DFT results

We ran DFT (r2SCAN) on amorphous Zr78Nb22 (remark: a learned potential made the glass; this method failed its lab check) and found that its total thermal conductivity (100 K) is 2.26 W/(m K), its total thermal conductivity (150 K) is 3.21 W/(m K), its total thermal conductivity (200 K) is 4.14 W/(m K), its total thermal conductivity (250 K) is 5.06 W/(m K), its total thermal conductivity (400 K) is 7.87 W/(m K) and its total thermal conductivity (500 K) is 9.76 W/(m K).
We ran DFT (r2SCAN) on amorphous Ta75P25 (remark: a learned potential made the glass; this method failed its lab check) and found that its total thermal conductivity (600 K) is 8.59 W/(m K).
We ran DFT (r2SCAN) on amorphous Ti$_{3}$Zr$_{2}$ (remark: a learned potential made the glass; some cells are partly ordered; this method failed its lab check) and found that its total thermal conductivity (100 K) is 2.00 W/(m K), its total thermal conductivity (150 K) is 2.82 W/(m K), its total thermal conductivity (200 K) is 3.59 W/(m K), its total thermal conductivity (250 K) is 4.35 W/(m K), its total thermal conductivity (400 K) is 6.63 W/(m K) and its total thermal conductivity (500 K) is 8.18 W/(m K).
When amorphous Ni-Hf-P (31 at.% Hf and 24 at.% P, balance Ni) is calculated with DFT (r2SCAN) (remark: a learned potential made the glass; this method failed its lab check), the total thermal conductivity (600 K) is 6.37 W/(m K).
We ran DFT (r2SCAN) on amorphous Ca60Al40 (remark: a learned potential made the glass; this method failed its lab check) and found that its total thermal conductivity (600 K) is 6.85 W/(m K).